First-principles data

formula & space group & method & result \\
\hline
Ti2VW & F-43m, no. 216 & r2SCAN meta-GGA & mean Bader effective charge QB of Ti 0.95 e; mean Bader effective charge QB of V 0.31 e; mean Bader effective charge QB of W -2.21 e \\
Pd2PtW & P4mm, no. 99 & r2SCAN meta-GGA & mean Bader effective charge QB of W 0.94 e; mean Bader effective charge QB of Pd -0.20 e; mean Bader effective charge QB of Pt -0.53 e \\
Pt6TiZr & P63/mmc, no. 194 & r2SCAN meta-GGA & mean Bader effective charge QB of Zr 1.95 e; mean Bader effective charge QB of Ti 1.71 e; mean Bader effective charge QB of Pt -0.61 e \\
InMn3Ni12 & P4/mmm, no. 123 & r2SCAN meta-GGA & mean Bader effective charge QB of Mn 0.68 e; mean Bader effective charge QB of Ni -0.21 e; mean Bader effective charge QB of In 0.53 e \\